First-principles data

compound	space group	method	energy by which the lowest direct gap exceeds the band gap with the DD-r2SCANH functional [eV]
T2-MgAl2C2	P-3m1	DD-r2SCANH	1.33
RbGaF3	P4/nmm	DD-r2SCANH with spin-orbit coupling	0.35
Na3AgAu2Se3	C2/m	DD-r2SCANH with spin-orbit coupling	0.19
Sr3GaN3	P6_3/m	DD-r2SCANH with spin-orbit coupling	0.10
Cs4TeI2	Cmmm	DD-r2SCANH with spin-orbit coupling	0.09
NbSbO5	C2/c	DD-r2SCANH with spin-orbit coupling	0.37
Rb3Nb(O2)4 (rubidium tetraperoxoniobate)	I-42m	DD-r2SCANH with spin-orbit coupling	0.17
LiGaSiSe4	I-4	DD-r2SCANH with spin-orbit coupling	0.00